Q: What does BEEF-vdW give for ErPd2In in Fm-3m (remark: other calculations of this phase find no net moment)?
A: The magnetic moment is 2.62 μB per formula unit.

Q: What does DFT-r2SCAN give for orthorhombic Pb₂TiRuO₆ in Pmm2 (remark: another spin order may be lower)?
A: The magnetic moment is 2.02 μB per formula unit.

Q: What does PBEsol+U give for orthorhombic HfWTi₂O₈ in Cmmm (remark: another spin order may be lower)?
A: The magnetic moment is 1.91 μB per formula unit.

Task: estimate the DFT-PBE result for orthorhombic CuCoPtNi in Pmmm (remark: another spin order may be lower).
Answer: magnetic moment 2.88 μB per formula unit

Task: estimate the r²SCAN+D4 result for monoclinic Eu₂O₂(SO₄) in C2/c.
Answer: magnetic moment 12.00 μB per formula unit

Q: What does DFT-PBEsol give for tetragonal Ti₂Fe₂RhPdAl₂ in P-4m2?
A: The magnetic moment is 0.24 μB per formula unit.

Q: What does rev-vdW-DF2 give for trigonal Sc₂NCl₂ in P-3m1?
A: The magnetic moment is 0.00 μB per formula unit.

Q: What does DFT-r2SCAN give for La2MnFe2 in C2/m?
A: The magnetic moment is 0.00 μB per formula unit.

Task: estimate the DFT-r2SCAN result for La2CuIn3 in P6/mmm.
Answer: magnetic moment 0.00 μB per formula unit

Task: estimate the DFT-r2SCAN result for SrGaS3 in C2.
Answer: magnetic moment 0.00 μB per formula unit

Q: What does DFT-r2SCAN give for tetragonal Mg₂Ta₈VBe₃₆C₂₈ in P4/mmm?
A: The magnetic moment is 0.00 μB per formula unit.

Task: estimate the DFT-r2SCAN result for cubic Cs₂UBr₆ in Fm-3m.
Answer: magnetic moment 2.00 μB per formula unit

Q: What does r²SCAN+U give for tetragonal K₂NaMnF₆ in I4/m (remark: the magnetic order is undecided)?
A: The magnetic moment is 4.0 μB per formula unit.

Q: What does DFT-r2SCAN give for chalcopyrite AgFeSe₂ in I-42d?
A: The magnetic moment is 0.00 μB per formula unit.

Q: What does r²SCAN+U give for orthorhombic Ra₂CuO₃ in Immm?
A: The magnetic moment is 0.00 μB per formula unit.

Task: estimate the DFT-r2SCAN result for cubic La₂O₃ in Ia-3.
Answer: magnetic moment 0.00 μB per formula unit

Task: estimate the DFT-r2SCAN result for monoclinic Sr₃Ga₂O₆ in P2₁.
Answer: magnetic moment 0.00 μB per formula unit

Q: What does DFT-r2SCAN give for cubic SmAg₄In₃ in Im-3m (remark: 4f moments left out)?
A: The magnetic moment is 0.00 μB per formula unit.

Q: What does r²SCAN+U give for rhombohedral MnCr₂SnO₆ in R3?
A: The magnetic moment is 1.0 μB per formula unit.

Task: estimate the vdW-DF2 result for rhombohedral NiFe in R-3m.
Answer: magnetic moment 3.36 μB per formula unit

Q: What does DFT-r2SCAN give for tetragonal MnCoSn in I4mm (remark: another spin order may be lower)?
A: The magnetic moment is 5.51 μB per formula unit.

Task: estimate the DFT-PBEsol result for tetragonal MnFe₃CoNi in P4mm (remark: doubtful; another spin order may be lower).
Answer: magnetic moment 6.06 μB per formula unit

Q: What does LAK give for cubic PbNdZnTaO₆ in F-43m (remark: another spin order may be lower)?
A: The magnetic moment is 3.15 μB per formula unit.

Q: What does DFT-HSE06 give for tetragonal ZrRuO₄ in I4₁md?
A: The magnetic moment is 0.00 μB per formula unit.